Calculated properties

Within G₀W₀@r2SCAN, LiAl3GeSb2 [Imm2] (start: r²SCAN) is found to have a smallest direct energy gap from single-shot GW with r²SCAN orbitals and eigenvalues of 1.74 eV and an Eg,dir − Eg (G0W0 on r2SCAN) of 0.41 eV.
When GaS (P63/mmc) is measured, the smallest direct gap is 3.05 eV (hexagonal). β-GaS (start: r²SCAN) was studied in G₀W₀@r2SCAN, where its smallest direct energy gap from single-shot GW with r²SCAN orbitals and eigenvalues equals 2.95 eV and its Eg,dir − Eg (G0W0 on r2SCAN) equals 0.24 eV.